Calculated properties

[CCSD(T) embedded in RPA+] diamond-cubic carbon, Zn_i migration, q=+2: migration barrier (in all three dimensions) = 0.91 eV
[DFT-r2SCAN] Ca2MgAu4Si3 (space group P-4m2): reflectance (450 nm) = 45 %, reflectance (550 nm) = 49 %, reflectance (633 nm) = 50 %, reflectance (650 nm) = 51 %
[DFT-r2SCAN] ThPt2Si2 (space group P4/nmm): plasma frequency = 4.06 eV, rms Fermi velocity = 6.19 ×10⁵ m/s, resistivity times mean free path = 19.0 ×10⁻¹⁶ Ω m², lowest plasma frequency = 2.27 eV, highest plasma frequency = 4.71 eV, resistivity times mean free path along best axis = 14.1 ×10⁻¹⁶ Ω m²
[DFT-r2SCAN] La2Au12Si7 (space group P-3): plasma frequency = 3.29 eV, rms Fermi velocity = 5.23 ×10⁵ m/s, resistivity times mean free path = 25.4 ×10⁻¹⁶ Ω m², lowest plasma frequency = 2.89 eV, highest plasma frequency = 3.96 eV, resistivity times mean free path along best axis = 18.1 ×10⁻¹⁶ Ω m²
[DFT-r2SCAN] LiCeZnAs2 (space group P3m1): mean Bader charge (Li) = 0.86 e, mean Bader charge (Ce) = 1.63 e, mean Bader charge (Zn) = 0.49 e, mean Bader charge (As) = -1.49 e
[r2SCAN+rVV10] Ba3Pd4Bi2Sb2 (space group P-3m1): mean Bader charge (Ba) = 1.29 e, mean Bader charge (Pd) = -0.62 e, mean Bader charge (Bi) = -0.03 e, mean Bader charge (Sb) = -0.67 e
[r2SCAN+rVV10] Fm-3m PbSe(110) on a R-3m RbErS2(10-14) substrate: work of separation = 0.47 J/m², shortest distance across = 2.92 Å, interface dipole = 0.88 eV
[r2SCAN+rVV10] Ca2Sc3Bi4 (space group P21/c): net moment = 0.1 μB per atom
[DFT-HSE06] Cs3Ce2US6 (space group C2/m): calculated band gap = 0.8 eV
[SevenNet-l3i5 (machine-learned potential)] Nb5Mo3 (space group P4/mmm), -2% biaxial strain parallel to (100) (remark: without LO-TO splitting): top optical phonon = 199 cm⁻¹
[DFT-HSE06] Ba8Ga10O5(BO3)12 (space group P-1): calculated band gap = 5.5 eV
[DFT-r2SCAN] NaGaOS (space group Pmc21): volume = 18 Å³ per atom